Computed values

Zn3AsI3 [Pmm2]
functional: r2SCAN+rVV10
unit cell volume: 212.0 Å³
number of formula units Z: 1

monoclinic Ag<sub>4</sub>Ge<sub>2</sub>S<sub>4</sub>TeSe [Cm]
functional: DFT (PBEsol)
unit cell volume: 563.9 Å³
number of formula units Z: 2
volume per atom: 23.50 Å³

trigonal Ga<sub>2</sub>Al<sub>2</sub>Ca [P-3m1]
functional: DFT (PBEsol)
unit cell volume: 109.5 Å³
number of atoms in the cell: 5

Tl3SbS3 [R3m]
functional: SevenNet-0 (machine-learned potential)
unit cell volume (hexagonal axes, Z = 3): 632.2 Å³
volume per atom: 30.10 Å³

rhombohedral VNiRbO<sub>4</sub> [R-3]
functional: r2SCAN+U
unit cell volume (hexagonal axes, Z = 6): 656.9 Å³

orthorhombic CuSiS<sub>3</sub> [Pmma]
functional: rVV10
unit cell volume (10 atoms): 210.3 Å³
volume per atom: 21.03 Å³

triclinic Ba<sub>2</sub>P<sub>2</sub>TeO<sub>9</sub> [P-1]
functional: r2SCAN+rVV10
unit cell volume: 421.4 Å³
number of formula units Z: 2

BaAlGeH [P3m1]
functional: DFT (PBEsol)
unit cell volume: 82.60 Å³
number of formula units Z: 1
volume per atom: 20.65 Å³

tetragonal NbTi<sub>4</sub>C<sub>4</sub>N [I4/m]
functional: r2SCAN meta-GGA
unit cell volume: 204.8 Å³
number of formula units Z: 2

Sc2Pd6B [P4/mmm]
functional: r2SCAN meta-GGA
unit cell volume: 136.0 Å³
number of atoms in the cell: 9
volume per atom: 15.11 Å³

HfTe5 [Cmcm]
functional: rev-vdW-DF2
unit cell volume (Z = 4): 799.4 Å³
volume per atom: 33.31 Å³

orthorhombic Sn<sub>5</sub>Cu<sub>6</sub>Sm<sub>3</sub> [Immm]
functional: r2SCAN meta-GGA
unit cell volume: 552.7 Å³
number of formula units Z: 2